* ZnGeS2 [Pnma]: r2SCAN ρ 3.85 g cm⁻³, E_hull (compound itself excluded from the hull) 64 meV/atom, atomization energy per atom 3.39 eV/atom
* AuCdPb [F-43m]: r2SCAN ρ 11.34 g cm⁻³, E_hull (compound itself excluded from the hull) 2 meV/atom, atomization energy per atom 2.58 eV/atom, electronic density of states at the Fermi level N(EF) 0.33 per eV per atom
* Sn3Se2S4 [C2/m]: r²SCAN+rVV10 phonon mean free path at 50% cumulative lattice thermal conductivity at 300 K (BTE, r2SCAN) 47.6 nm, Tr(κL)/3 of the isotopically pure material at 300 K (BTE, r2SCAN functional) 6.96 W/(m·K), κ_lat along the highest-conductivity axis (T = 300 K, r2SCAN+rVV10) 10.4 W/(m·K)
* Tb2FeN3 [Immm]: r2SCAN cell volume per atom 12.8 Å³ per atom
* BaSnWN4 [I-4]: HSE06 formation energy per atom -0.34 eV/atom
* Ni4Be3B [Im-3m]: r2SCAN magnetic moment per atom 0.12 μB per atom
* L21 TaNi2Ga: PET-OMAD-S (machine-learned potential) lowest optical phonon frequency at Γ (imaginary shown as negative) 135.7 cm^-1
* CrCoB [Pnma]: r2SCAN modulus of elasticity in shear 155 GPa, elastic modulus 377 GPa